Simulation summary

Q: What does HSE06 hybrid DFT give for C4H10CuN2O4 (C2/m)?
A: The max. abs. magnetic moment per Cu atom (within atomic spheres) is 0.73 μB.

Q: What does HSE06 hybrid DFT give for O$_{12}$P$_3$TaV (R3c)?
A: The max. abs. magnetic moment per V atom (within atomic spheres) is 0.80 μB.

Task: estimate the HSE06 hybrid DFT result for Br$_2$Cl$_2$Cs$_2$Cu (Cmce).
Answer: max. abs. magnetic moment per Cu atom (within atomic spheres) 0.62 μB

Task: estimate the HSE06 hybrid DFT result for Cl$_6$CrK$_2$Mn (I4/m).
Answer: max. abs. magnetic moment per Mn atom (within atomic spheres) 4.46 μB and max. abs. magnetic moment per Cr atom (within atomic spheres) 3.47 μB

Task: estimate the HSE06 hybrid DFT result for Ce$_2$HfN$_5$Nb (Cmc2$_1$).
Answer: max. abs. magnetic moment per Ce atom (within atomic spheres) 0.91 μB

Q: What does HSE06 hybrid DFT give for Cr$_2$MnO$_8$Pb (C2/m)?
A: The max. abs. magnetic moment per Mn atom (within atomic spheres) is 4.08 μB.

Task: estimate the HSE06 hybrid DFT result for CaMnO$_7$P$_2$ (P2$_1$/c).
Answer: max. abs. magnetic moment per Mn atom (within atomic spheres) 4.30 μB

Task: estimate the HSE06 hybrid DFT result for P$_2$RaTc$_2$ (I4/mmm).
Answer: max. abs. magnetic moment per Tc atom (within atomic spheres) 0.34 μB

Q: What does HSE06 hybrid DFT give for BrCrO$_3$Sr$_2$ (P4/nmm)?
A: The max. abs. magnetic moment per Cr atom (within atomic spheres) is 2.31 μB.

Q: What does HSE06 hybrid DFT give for F$_6$LiPd (R$\bar{3}$)?
A: The max. abs. magnetic moment per Pd atom (within atomic spheres) is 0.43 μB.

Q: What does HSE06 hybrid DFT give for Ag$_2$AuCl$_6$Pd (P1)?
A: The max. abs. magnetic moment per Au atom (within atomic spheres) is 0.42 μB and the max. abs. magnetic moment per Cl atom (within atomic spheres) is 0.12 μB.

Task: estimate the HSE06 hybrid DFT result for CrLuO$_4$ (I4$_1$22).
Answer: max. abs. magnetic moment per Cr atom (within atomic spheres) 0.80 μB